Computed values

Zn2SSe in R3m | DFT-PBEsol | cell volume (hexagonal axes) 249.5 Å³ | number of formula units Z 3
NiCo$_4$Mn$_3$ in No. 38 | MEAM (force field) | conventional cell volume (Z = 2) 181.8 Å³
Hg$_2$GeS$_4$ in No. 82 | DFT-r2SCAN | unit-cell volume (14 atoms) 336.1 Å³
MoB2 in P63/mmc | DFT-PBEsol | unit-cell volume (Z = 4) 108.3 Å³
Sc$_3$P$_2$Se in No. 164 | DFT-r2SCAN | cell volume V (6 atoms) 116.0 Å³
LuSrF$_5$ in No. 71 | DFT-PBEsol | volume of the unit cell (Z = 2) 266.0 Å³
BiSb$_3$Te$_6$ in No. 5 | DFT-PBEsol | cell volume (20 atoms) 620.5 Å³
Si$_2$ON$_2$ in No. 60 | DFT-r2SCAN | volume of the unit cell 237.8 Å³ | number of atoms in the cell 20
TiCuAl4 in Amm2 | DFT-r2SCAN | volume of the conventional unit cell 177.9 Å³ | number of formula units Z 2
alpha-UO$_3$ in No. 164 | r2SCAN+rVV10 | unit cell volume (4 atoms) 50.68 Å³
AgRh$_7$ in No. 225 | PET-MAD-S 1.6 (machine-learned potential) | volume of the conventional unit cell 450.5 Å³ | number of formula units Z 4
TiNbN2 in R-3m | DFT-r2SCAN | cell volume V (hexagonal axes, Z = 3) 121.2 Å³ | volume per atom 10.10 Å³
ScSO in No. 8 | DFT-PBEsol | unit cell volume (Z = 4) 180.6 Å³
Al$_2$Ga$_5$InN$_2$P$_6$ in No. 8 | DFT-PBEsol | cell volume 594.3 Å³ | number of atoms in the cell 32
Pd$_6$TaMg in No. 123 | EAM (force field) | unit cell volume 128.1 Å³ | number of formula units Z 1 | volume per atom 16.02 Å³
AlGaInN$_3$ in No. 36 | DFT-PBEsol | unit cell volume (Z = 4) 295.1 Å³ | volume per atom 12.30 Å³
Zn$_3$MgO$_4$ in No. 25 | DFT-PBE | unit cell volume (8 atoms) 98.65 Å³ | volume per atom 12.33 Å³
CV2 in P-3m1 | r2SCAN+SOC | volume of the conventional unit cell (3 atoms) 32.27 Å³ | volume per atom 10.76 Å³
Mo$_9$VTi$_2$ in No. 71 | DFT-HSE06 | unit cell volume 363.3 Å³ | number of atoms in the cell 24
InGaPAs in P2221 | DFT-HSE06 | cell volume 193.9 Å³ | number of formula units Z 2 | volume per atom 24.24 Å³
zinc-blende GaP in F-43m | DFT-PBE | unit cell volume (8 atoms) 170.6 Å³
Cu$_2$AgLi$_2$Cl$_5$ in No. 12 | DFT-PBEsol | cell volume V 412.6 Å³ | number of atoms in the cell 20 | volume per atom 20.63 Å³
AlSrSb$_2$ in No. 15 | r2SCAN+rVV10 | volume of the conventional unit cell (Z = 16) 2068 Å³
Hf$_6$C$_2$N$_5$ in No. 164 | DFT-r2SCAN | conventional cell volume (Z = 1) 154.0 Å³
Zr$_3$C$_2$ in No. 166 | r2SCAN+rVV10 | unit cell volume (hexagonal axes, 15 atoms) 237.3 Å³ | volume per atom 15.82 Å³
Hf$_3$CrSe$_6$ in No. 148 | DFT-r2SCAN | cell volume V (hexagonal axes) 694.2 Å³ | number of atoms in the cell 30
SbNO in No. 9 | AM05 (remark: doubtful: it relaxed to a cell whose proportions differ from the given one's by over 8%) | cell volume V 239.1 Å³ | number of atoms in the cell 12 | volume per atom 19.92 Å³
Mo3O5 in P21/c | r2SCAN+U | unit cell volume (64 atoms) 753.3 Å³
AuCuNiSn in Pmn21 | DFT-PBE | volume of the conventional unit cell (8 atoms) 124.8 Å³
Ba5Pt2Tl in I4/mcm | DFT-r2SCAN | cell volume V 1198 Å³ | number of atoms in the cell 32
Mo$_5$Nb$_3$ in No. 123 | DFT-PBEsol | unit-cell volume 128.5 Å³ | number of formula units Z 1 | volume per atom 16.06 Å³
Fe$_2$Mn$_5$ in No. 15 | PET-OMat-S (machine-learned potential) | volume of the conventional unit cell (Z = 4) 296.4 Å³